Simulation summary

* Mn2NbZr (P4/mmm, #123): r²SCAN Nb–Mn nearest-neighbor distance 2.88 angstrom, Zr–Mn nearest-neighbor distance 2.88 angstrom
* Ni3La2Ge5 (Ibam, #72): r²SCAN ΔHf -0.69 eV/atom
* β-Zr2N2S: r²SCAN average net Bader charge per Zr atom 2.34 e, average net Bader charge per N atom -1.69 e, average net Bader charge per S atom -1.30 e
* ErAs(100) grown on TaO2(110): r²SCAN+rVV10 ideal work of separation (W_sep) 1.28 J m-2, minimum atom–atom distance between film and substrate 2.23 angstrom, work function of ErAs minus that of TaO2 0.45 eV
* Ti7LiCs3O16 (P1, #1): r²SCAN density-of-states mass of conduction electrons 8.9 m0, CB effective density of states at 300 K 6.7e+20 cm⁻³, energy separation to the next conduction band 0.03 eV, effective mass of holes 1.3 m0, m*_DOS,h 2.5 m0, effective valence band density of states (300 K) 1e+20 cm⁻³
* NiSi2 contact on Si(111), with F segregated at the interface: r²SCAN with HSE06 band edges (remark: this method failed its lab check) electron barrier height 0.55 eV, hole barrier height 0.57 eV
* TaYbSr2O6 (P21/c, #14): r²SCAN per-atom electron population of the occupied Yb(5d) states 1.3, VBM-referenced center of mass of the occupied Yb 5d partial DOS -2.95 eV, per-atom electron population of the occupied Yb(4f) states 13, VBM-referenced center of mass of the occupied Yb 4f partial DOS -1.21 eV, per-atom electron population of the occupied Ta(5d) states 2.3, VBM-referenced center of mass of the occupied Ta 5d partial DOS -3.85 eV
* Nd2Te3 (Pnma, #62): r²SCAN+rVV10 (remark: may be too low, without LO-TO splitting) phonon cutoff frequency 166 cm⁻¹
* InScO3 (Pnma, #62), free holes: r²SCAN + SOC peak τ-scaled power factor σS²/τ at 300 K 7.2 ×10¹⁰ W/(m K² s), peak τ-scaled power factor σS²/τ at 600 K 19 ×10¹⁰ W/(m K² s), peak τ-scaled power factor σS²/τ at 900 K 29 ×10¹⁰ W/(m K² s)
* orthorhombic BaTiO3(010) grown on Si3Ge(112) [diamond structure (110)]: r²SCAN+rVV10 ideal work of separation (W_sep) 1.83 J m-2, minimum atom–atom distance between film and substrate 1.69 angstrom, potential step due to the interface dipole -1.33 eV
* SnPd2SbBi2 (Cm, #8): PBEsol volume 24.2 A^3/atom
* spinel CdAl2O4 (Fd-3m): HSE06 calculated bandgap 4.50 eV
* PtBa4SBr2 (P2/m, #10): r²SCAN+rVV10 Ba 5d contribution to N(EF) in states per eV per Ba atom 0.57, Pt 5d contribution to N(EF) in states per eV per Pt atom 0.050, S 3p contribution to N(EF) in states per eV per S atom 0.041, Br 4p contribution to N(EF) in states per eV per Br atom 0.030
* AgTiVO5 (C2/c): r²SCAN + SOC (remark: The undoped crystal's own electrons and holes change the coefficient by 10 μV/K or more up to 10¹⁸ per cm³ at 900 K, and the second set's often at heavier doping and lower temperature too. Those values hang on the gap, and on giving electrons and holes the same relaxation time. r2SCAN usually makes a gap too narrow. HSE06 gives these bands a gap of 2.74 eV; The holes are so heavy that they may hop rather than move in bands, which the calculation assumes) undoped Seebeck coefficient at 900 K in the density-of-states scattering model -859 uV/K
* C16H18Cl2N2Pd (P-1, #2): HSE06 calculated direct gap Eg^dir 3.38 eV, calculated band gap with SOC 3.33 eV
* cuprite (Cu2O), Cl_O–Zn_Cu: HSE06 (remark: the host may rearrange around Cl_O(-1)) binding energy (isolated defects minus complex) for (Cl_O–Zn_Cu)^{0} from Cl_O^{1-} + Zn_Cu^{1+} 1.01 eV